Computed values

## P63/mmc Zr(10-11) on C2/c Ba2ZnO3(001), fit 3
r2SCAN+rVV10 results
remark: this method failed a lab check: work of separation
ideal work of separation: 1.73 J m-2

## SmBi2O4Cl in #123, n-type carriers
HSE06 hybrid DFT results
Seebeck coefficient (1e+18 cm⁻³ doping, 600 K): -431 μV K⁻¹
Seebeck coefficient (1e+19 cm⁻³ doping, 600 K): -239 μV K⁻¹
Seebeck coefficient (1e+20 cm⁻³ doping, 600 K): -85 μV K⁻¹

## Ba2Ti4O9F2 in #12, oxygen self-interstitial (O_{i})
r2SCAN with HSE06 band edges results
remark: further charges may be stable
zero-phonon line energy E_ZPL for capture of a hole by the defect with charge -2: 2.21 eV

## Sc3Pd4 in R-3
r2SCAN meta-GGA results
modulus of elasticity in shear: 28.0 GPa
Young's modulus of elasticity: 77.9 GPa
Poisson's ratio: 0.39
theoretical density: 7.63 g/cc
bulk modulus B: 121 GPa
universal elastic anisotropy (AU): 0.37